Calculated properties

Crystal  Symmetry  Method  Remark  Result
PaS (protactinium sulfide)  Fm-3m  r2SCAN  -  cell volume (Z = 4) 168.1 Å³
AgBiOTe  P4/nmm  HISS+SOC  -  cell volume 167.6 Å³; number of atoms in the cell 8
beta-SeSn  -  rev-vdW-DF2  -  cell volume 214.1 Å³; number of atoms in the cell 8
PdReS4  P2/m  LDA  -  cell volume (Z = 1) 98.59 Å³; volume per atom 16.43 Å³
BiCsSTe  R3m  HSE06  -  cell volume (hexagonal axes, 12 atoms) 425.6 Å³; volume per atom 35.47 Å³
Hg4S3Se3Zn2  P1  Stillinger-Weber (force field)  -  cell volume (Z = 1) 296.6 Å³
YHfTaO6 (yttrium hafnium tantalum oxide)  P-31c  LDA  -  cell volume (Z = 2) 228.1 Å³; volume per atom 12.67 Å³
MoSTe  R3m  PBEsol  -  cell volume (hexagonal axes) 185.3 Å³; number of atoms in the cell 9
intermetallic Mg2NiZn3  R-3m  HSE06  -  cell volume (hexagonal axes, 18 atoms) 277.8 Å³; volume per atom 15.43 Å³
RbCeS2 (rubidium cerium sulfide)  R-3m  MACE-MPA-0 (machine-learned potential)  -  cell volume (hexagonal axes) 360.4 Å³; number of atoms in the cell 12
CsRbMgSe2  I-4m2  HSE06  -  cell volume (10 atoms) 383.8 Å³
Hf3N8Si3  R3  PBEsol  -  cell volume (hexagonal axes) 481.6 Å³; number of formula units Z 3
intermetallic CaAuZn2Pb  I4mm  optB88-vdW  -  cell volume (Z = 2) 229.4 Å³
LaSbTe3  P21/m  LDA  -  cell volume 314.5 Å³; number of atoms in the cell 10
KLaAs (potassium lanthanum arsenide)  Imm2  PET-OMat-S (machine-learned potential)  -  cell volume (Z = 4) 383.5 Å³
intermetallic Ta2CuPdAl2  C2/m  EAM (force field)  doubtful: it relaxed to a cell whose proportions differ from the given one's by over 8%  cell volume 192.9 Å³; number of formula units Z 2; volume per atom 16.07 Å³